Calculated properties

Bi-2223 (Bi2Ca2Cu3O10Sr2)
functional: r2SCAN+U
energy above the ground-state hull: 92 meV/atom
density of states at the Fermi level: 0.11 per eV per atom
unenhanced Sommerfeld coefficient γ: 4.9 mJ/(mol K²)
density: 6.41 g/cc
energy of formation including the spin-orbit interaction: -1.877 eV/atom
experimental value: density 6500 kg/m³, or 6.5 g/cm³ (Bi2223)

BCuIr2Y in P4/mmm
functional: DFT (r2SCAN)
energy above the ground-state hull: 106 meV/atom
crystal binding energy relative to isolated atoms: 6.27 eV/atom
density of states at the Fermi level: 0.15 per eV per atom
unenhanced Sommerfeld coefficient γ: 1.70 mJ/(mol K²)
density: 12.45 g/cc
energy of formation including the spin-orbit interaction: -0.553 eV/atom

Sc2CuAl8 in P4/mmm
functional: DFT (r2SCAN)
energy above the ground-state hull: 34 meV/atom
crystal binding energy relative to isolated atoms: 4.07 eV/atom
density of states at the Fermi level: 0.36 per eV per atom
unenhanced Sommerfeld coefficient γ: 9.5 mJ/(mol K²)
density: 3.33 g/cc

Ga2LaRu3 in P6/mmm
functional: DFT (r2SCAN)
energy above the ground-state hull: 59 meV/atom
crystal binding energy relative to isolated atoms: 5.12 eV/atom
density of states at the Fermi level: 0.70 per eV per atom
unenhanced Sommerfeld coefficient γ: 9.96 mJ/(mol K²)
density: 9.12 g/cc

NaTe8Ti4 in R-3m
functional: PBEsol+DMFT at 600 K with a fixed double counting
magnetic-ion contribution to the states at the poorer edge of the DMFT gap (0 if there is no gap or a wide band sets it): 0.00 %
electronic heat capacity coefficient by DMFT: 25.0 mJ/(mol K²)

Br6PdRb2Sn in Fm-3m
functional: r2SCAN+rVV10
energy above the ground-state hull: 87 meV/atom
crystal binding energy relative to isolated atoms: 3.02 eV/atom
density of states at the Fermi level: 0.19 per eV per atom
unenhanced Sommerfeld coefficient γ: 4.6 mJ/(mol K²)
density: 4.56 g/cc
energy of formation including the spin-orbit interaction: -1.171 eV/atom

FeZn5Zr6 in Immm
functional: PBEsol+DMFT
Sommerfeld coefficient γ: 13.08 mJ/(mol K²)

Co2CuIn in P4/mmm
functional: PBEsol+DMFT
Sommerfeld coefficient γ: 71.04 mJ/(mol K²)

MnCo4Ga5 in P4/mmm
functional: DFT (r2SCAN)
vibrational entropy at 50 K: 16 J/(mol K)
vibrational entropy at 100 K: 80 J/(mol K)
vibrational entropy at 200 K: 206 J/(mol K)
vibrational entropy at 298 K: 295 J/(mol K)
vibrational entropy at 600 K: 463 J/(mol K)
vibrational entropy at 1000 K: 589 J/(mol K)

AgCu2Zn3 in P4/mmm
functional: DFT (r2SCAN)
energy above the ground-state hull: 22 meV/atom
crystal binding energy relative to isolated atoms: 2.59 eV/atom
density of states at the Fermi level: 0.25 per eV per atom
unenhanced Sommerfeld coefficient γ: 3.60 mJ/(mol K²)
density: 8.86 g/cc

Sc2MgPt4Al in P4/mmm
functional: DFT (r2SCAN)
energy above the ground-state hull: 38 meV/atom
crystal binding energy relative to isolated atoms: 5.67 eV/atom
density of states at the Fermi level: 0.35 per eV per atom
unenhanced Sommerfeld coefficient γ: 6.56 mJ/(mol K²)
density: 11.77 g/cc
energy of formation including the spin-orbit interaction: -1.134 eV/atom

Y3Ni7Rh2 in R-3m
functional: DFT (r2SCAN)
energy above the ground-state hull: 71 meV/atom
crystal binding energy relative to isolated atoms: 5.04 eV/atom
density of states at the Fermi level: 0.90 per eV per atom
unenhanced Sommerfeld coefficient γ: 25.4 mJ/(mol K²)
density: 8.25 g/cc

Au2Ga3Mg8 in Cmmm
functional: DFT (r2SCAN)
energy above the ground-state hull: 57 meV/atom
crystal binding energy relative to isolated atoms: 2.51 eV/atom
density of states at the Fermi level: 0.33 per eV per atom
unenhanced Sommerfeld coefficient γ: 10.1 mJ/(mol K²)
density: 4.89 g/cc
energy of formation including the spin-orbit interaction: -0.285 eV/atom

BCu2Pd3 in Cmmm
functional: DFT (r2SCAN)
energy above the ground-state hull: 100 meV/atom
crystal binding energy relative to isolated atoms: 4.49 eV/atom
density of states at the Fermi level: 0.32 per eV per atom
unenhanced Sommerfeld coefficient γ: 4.62 mJ/(mol K²)
density: 9.94 g/cc

PdSe2 (palladium diselenide) in R-3m
functional: r2SCAN+rVV10
energy above the ground-state hull: 19 meV/atom
crystal binding energy relative to isolated atoms: 3.59 eV/atom
density of states at the Fermi level: 0.33 per eV per atom
unenhanced Sommerfeld coefficient γ: 2.34 mJ/(mol K²)
density: 6.98 g/cc
experimental value: PdSe2 (distorted pyrite-type orthorhombic, Pbca): density 6.77 g/cm³

Cu5Pt6Ta in Cmmm
functional: DFT (r2SCAN)
energy above the ground-state hull: 0.0 meV/atom
crystal binding energy relative to isolated atoms: 5.51 eV/atom
density of states at the Fermi level: 0.33 per eV per atom
unenhanced Sommerfeld coefficient γ: 9.4 mJ/(mol K²)
density: 16.56 g/cc
energy of formation including the spin-orbit interaction: -0.365 eV/atom

ordered Mg0.2Zn0.8Te in P3m1
functional: r2SCAN+rVV10
constant-volume heat capacity at 50 K: 20.6 J/(mol K)
constant-volume heat capacity at 100 K: 36.0 J/(mol K)
constant-volume heat capacity at 200 K: 45.4 J/(mol K)
constant-volume heat capacity at 298 K: 47.8 J/(mol K)
constant-volume heat capacity at 600 K: 49.4 J/(mol K)
constant-volume heat capacity at 1000 K: 49.6 J/(mol K)

B2 RuGa in Pm-3m, -1.5% biaxial strain in the (001) plane
functional: PBEsol+DMFT
Sommerfeld coefficient γ: 5.218 mJ/(mol K²)

AgGaGeS4 (silver gallium germanium sulfide) in I-4
functional: DFT (r2SCAN)
constant-volume heat capacity at 50 K: 49.0 J/(mol K)
constant-volume heat capacity at 100 K: 92.4 J/(mol K)
constant-volume heat capacity at 200 K: 139.3 J/(mol K)
constant-volume heat capacity at 298 K: 156.1 J/(mol K)
constant-volume heat capacity at 600 K: 169.4 J/(mol K)
constant-volume heat capacity at 1000 K: 172.9 J/(mol K)
experimental value: AgGaGeS4 (Fdd2): heat capacity 169 J/(mol K) (single crystal, 298 K)

AlN3Sc2 in P-3m1
functional: PET-OMAD-S (machine-learned potential)
lowest optical phonon frequency at Γ (imaginary shown as negative): 186.9 cm⁻¹
α_V/3 (300 K): 7.437 10⁻⁶/K
in-plane (⊥ c) coefficient of linear thermal expansion at room temperature: 7.941 10⁻⁶/K
c-axis coefficient of thermal expansion (CTE) at room temperature: 6.430 10⁻⁶/K
mode-averaged Grüneisen parameter at room temperature: 1.652
constant-pressure heat capacity at room temperature: 111.24 J/(mol K)

B2Mn5Mo2W in P4/mbm
functional: DFT (r2SCAN)
energy above the ground-state hull: 197 meV/atom
crystal binding energy relative to isolated atoms: 4.83 eV/atom
density of states at the Fermi level: 0.64 per eV per atom
unenhanced Sommerfeld coefficient γ: 15.0 mJ/(mol K²)
density: 9.58 g/cc
energy of formation including the spin-orbit interaction: -0.051 eV/atom

nickel-tungsten-tantalum-boron glass (50 at.% Ni, 17 at.% W, 8 at.% Ta and 25 at.% B)
functional: DFT (r2SCAN)
remark: a learned potential made the glass
density of states at the Fermi level: 0.62 per eV per atom
γ_bare: 1.8 ×10⁻⁴ k_B/K per atom

Ca2O6RuTl2 in C2/m
functional: DFT (r2SCAN)
energy above the ground-state hull: 105 meV/atom
crystal binding energy relative to isolated atoms: 4.61 eV/atom
density of states at the Fermi level: 0.15 per eV per atom
unenhanced Sommerfeld coefficient γ: 3.8 mJ/(mol K²)
density: 6.55 g/cc
energy of formation including the spin-orbit interaction: -1.710 eV/atom

Ge2LiNi2Y in P-3m1
functional: DFT (r2SCAN)
energy above the ground-state hull: 0.0 meV/atom
crystal binding energy relative to isolated atoms: 4.43 eV/atom
density of states at the Fermi level: 0.49 per eV per atom
unenhanced Sommerfeld coefficient γ: 6.96 mJ/(mol K²)
density: 6.42 g/cc